Simulation summary

Crystal, Space group, Theory, Result
hexagonal GaMn4C2P, "P-6m2, No. 187", r2SCAN meta-GGA, cell volume V (8 atoms) 88.08 Å³; volume per atom 11.01 Å³
hexagonal V3N, "P6_322, No. 182", GFN1-xTB (tight binding), cell volume V (Z = 2) 93.07 Å³
monoclinic YCa2SbO6, "P2_1/c, No. 14", r2SCAN meta-GGA, cell volume V 261.6 Å³; number of atoms in the cell 20
tetragonal ordered Hf0.6Ti0.4O2, "I4/mmm, No. 139", rSCAN, cell volume V 301.9 Å³; number of atoms in the cell 30; volume per atom 10.06 Å³